DFT results

- Cd2BeZnS3Se (space group Pm, no. 6): r²SCAN mean bond length at the Zn site for 4-fold coordination 2.359 Å, mean bond length at the Be site for 4-fold coordination 2.227 Å